compound  symmetry  functional  result
Hf2ZrNbS8  P-4m2  PBEsol  unit cell volume 231.8 Å³; number of atoms in the cell 12; volume per atom 19.32 Å³
CsMnCl3  Pm-3m  r2SCAN+U  unit cell volume 135.2 Å³; number of formula units Z 1; volume per atom 27.03 Å³
BaSrHf₂O₆  R3m, No. 160  PBEsol  unit cell volume (hexagonal axes, 30 atoms) 420.2 Å³
BaIr₂P₂  P3₂21, No. 154  r2SCAN+rVV10  unit cell volume (15 atoms) 290.9 Å³
Sr₃La(CN₂)₂F₅  Cm, No. 8  HSE06+D3  unit cell volume (Z = 2) 420.9 Å³
VMo₃S₈  P6̄m2, No. 187  rev-vdW-DF2  unit cell volume (12 atoms) 211.8 Å³; volume per atom 17.65 Å³
rock-salt tantalum carbide  Fm3̄m, No. 225  PBE  unit cell volume (8 atoms) 89.86 Å³; volume per atom 11.23 Å³
scandia  P3̄m1, No. 164  PBEsol  unit cell volume (5 atoms) 54.03 Å³
Ta₄Nb₇Mo  I4/mmm, No. 139  r²SCAN  unit cell volume 426.3 Å³; number of formula units Z 2
TaGeSi  P3₂12, No. 153  PBEsol  unit cell volume 135.5 Å³; number of atoms in the cell 9; volume per atom 15.06 Å³
HfTaNbC₃  P3m1, No. 156  MACE-MPA-0 (machine-learned potential)  unit cell volume 69.82 Å³; number of atoms in the cell 6; volume per atom 11.64 Å³
Hf₂Ge₂SeS  P4mm, No. 99  PBEsol  unit cell volume 105.9 Å³; number of formula units Z 1
spinel zinc indate  -  LDA  unit cell volume 698.4 Å³; number of formula units Z 8
MoPt2  Immm  EAM (force field)  unit cell volume 92.40 Å³; number of atoms in the cell 6; volume per atom 15.40 Å³
RhGaSb  F4̄3m, No. 216  r²SCAN  unit cell volume 229.8 Å³; number of atoms in the cell 12
Pt₈Cu₂Al  C2/m, No. 12  r²SCAN  unit cell volume (Z = 2) 319.2 Å³